First-principles data

We ran r2SCAN+U on the (100) surface of Co(BF4)F in C2/c (ending in F over F and CoBF, from the bulk band edges) and found that its surface ionization potential is 7.8 eV. When phenakite-type Li2O4Se (600 K) is calculated with DFT (r2SCAN), the median MFP of heat-carrying phonons is 18 nm, the median v_g (heat carriers) is 2.5 km/s and the median phonon lifetime (heat-carrying modes) is 6.7 ps. When CsPo2Sb in P21/c, monoclinic is calculated with r2SCAN+rVV10, the hull distance is 20 meV atom⁻¹, the E_coh is 2.62 eV atom⁻¹, the mass density is 6.45 g/cm3 and the SOC-corrected formation energy is -0.458 eV atom⁻¹. When C2V3 in R-3c, rhombohedral is calculated with DFT (r2SCAN), the interband contribution to ε_2 at 3 eV is 11 and the interband contribution to ε_2 at 5 eV is 12. When NpO8P2Rb in C2/m, monoclinic is calculated with DFT (r2SCAN), the magnetic moment is 0.2 μB/atom. When Fe3Hf2Zr in P4/mmm, tetragonal is calculated with DFT (r2SCAN), the Zr quadrupolar coupling constant C_Q (absolute value) is 0.916 MHz and the highest Zr NQR frequency is 0.275 MHz. We ran DFT (r2SCAN) on Sc6Os7Al16 in Fm-3m and found that its incompressibility is 151 GPa. When GeTaV in P-62m, hexagonal is calculated with DFT (r2SCAN), the orbital-resolved DOS at E_F for Ta 5d (eV⁻¹ per Ta atom) is 0.22, the orbital-resolved DOS at E_F for V 3d (eV⁻¹ per V atom) is 0.29, the orbital-resolved DOS at E_F for Ge 4s (eV⁻¹ per Ge atom) is 0.005 and the orbital-resolved DOS at E_F for Ge 4p (eV⁻¹ per Ge atom) is 0.061. We ran r2SCAN+rVV10 on LiNpRbS3 in Cmcm, orthorhombic and found that its largest local spin moment inside an integration sphere is 2.93 μB. We ran hybrid DFT (HSE06) on Au3Ge in Pm-3m, cubic and found that its volume per atom is 18 Å^3/atom. We ran hybrid DFT (HSE06) on NaCaIrH6 in F-43m and found that its calculated minimum direct band gap is 4.84 eV, its calculated fundamental gap including spin–orbit effects is 4.48 eV and its calculated smallest direct gap including spin–orbit coupling (SOC) is 4.54 eV. We ran r2SCAN+rVV10 on FeZrCl6 in P-31c and found that its energy barrier for interlayer sliding is 1.09 meV/Å^2 and its barrier height for layer gliding (at the higher-barrier gap where there are two) is 1.12 meV/Å^2. We ran hybrid DFT (HSE06) on Li on Mg's site in MgAl2TiO6 in R3 (remark: further charges may be stable) and found that its acceptor level (0/-) above E_v is 0.80 eV and its acceptor level (0/-) below E_c is 4.44 eV. We ran r2SCAN+rVV10 shifted to the HSE06 gap on MgI2·2H2O in C2/m, monoclinic and found that its RI (long-wavelength limit) is 1.81, its high-frequency dielectric constant is 3.26, its index of refraction at 589 nm is 1.85, its optical anisotropy Δn in the long-wavelength limit is 0.092, its Δn at 589 nm is 0.100 and its V_d is 30. We ran DFT (r2SCAN) on Os5Cu2Zn2H in P-3m1 and found that its ΔH_f is 0.0 eV atom⁻¹. When Mg4Au3Ga in P4/mmm is calculated with DFT (r2SCAN), the average net Bader charge per Mg atom is 1.61 e, the average net Bader charge per Au atom is -1.71 e and the average net Bader charge per Ga atom is -1.29 e. When W2Ti2Te5Se3 in Pm is calculated with rVV10, the DOS within ~0.4 eV of E_F is 0.465 states/eV per atom. We ran DFT (r2SCAN) on a (110)-oriented AgCuGa2Se4 surface in I-4, tetragonal (Se termination above CuGa, from the bulk band edges) and found that its surface electron affinity (EA) is 4.8 eV. We ran r2SCAN+rVV10 on AsSc4Te4 in C2/m, monoclinic and found that its Bader volume averaged over Sc sites is 11.7 Å^3, its Bader volume averaged over As sites is 31.9 Å^3 and its Bader volume averaged over Te sites is 39.1 Å^3. When Be4H7Br in Pmn21 is calculated with r2SCAN shifted to the HSE06 gap, the direct absorption onset at α = 1 μm⁻¹ is 6.58 eV, the calculated energy difference ΔE (absorption onset minus band gap) is 0.15 eV, the direct absorption onset at α = 10 μm⁻¹ is 6.90 eV, the direct optical absorption coefficient α at λ = 589 nm is 0.00 per μm and the maximum theoretical PV efficiency for a 0.5-micrometer-thick absorber (direct absorption only) is 0.0 %. When Cr on Hf's site in CaBi2HfO6 in R3 is calculated with r2SCAN with HSE06 band edges (remark: further charges may be stable), the number of unpaired spins in charge state +2 is 0.00, the number of unpaired spins in charge state +1 is 1, the number of unpaired spins in charge state 0 is 2 and the number of unpaired spins in charge state -1 is 3. When an Au (001) coating on ZrO2 (210) (polar orthorhombic hafnia type) is calculated with r2SCAN+rVV10, the interfacial spacing d is 2.04 Å. We ran r2SCAN+rVV10 on a-Si0.78B0.13Ca0.09O1.581N0.176 (remark: a learned potential made the glass) and found that its mean Born effective charge of boron is 2.07 e, its mean Born effective charge of calcium is 2.35 e, its mean Born effective charge of nitrogen is -1.93 e, its mean Born effective charge of oxygen is -1.66 e and its mean Born effective charge of silicon is 3.17 e. Measurements on KH2PO4 (I-42d) find a longitudinal speed of sound of 5.5 km/s and a Debye temperature of 237 K (from elastic constants). We ran DFT (r2SCAN) on KH2PO4 in P-1 and found that its B/G is 1.91, its longitudinal sound velocity v_L is 4.57 km/s, its transverse elastic wave velocity v_t is 2.54 km/s, its average sound velocity is 2.82 km/s, its Debye temperature θ_D is 366 K and its κ_ph,min is 1.0 W/(m K).